{"formula": "amorphous silicon-boron-nitrogen (60 at.% Si, 27 at.% B and 13 at.% N, density 2.103 g/cm³)", "xc": "r2SCAN+rVV10", "remark": "a learned potential made the glass", "pressure [GPa]": -4.1}
{"formula": "amorphous CH (atomic ratio C:H = 79:21, density 2.171 g/cm³)", "xc": "r2SCAN+rVV10", "remark": "a learned potential made the glass", "pressure [GPa]": 2.0}
{"formula": "amorphous silicon-nitrogen (57 at.% Si and 43 at.% N, density 2.510 g/cm³)", "xc": "r2SCAN+rVV10", "remark": "a learned potential made the glass", "pressure [GPa]": -4.8}
{"formula": "glassy Si10C58H32 (at.%, density 2.470 g/cm³)", "xc": "r2SCAN+rVV10", "remark": "a learned potential made the glass; the glass is under strong stress", "pressure [GPa]": 14.5}
{"formula": "amorphous BNH (atomic ratio B:N:H = 38:38:24, density 3.210 g/cm³)", "xc": "r2SCAN+rVV10", "remark": "a learned potential made the glass; the glass is under strong stress", "pressure [GPa]": 47.7}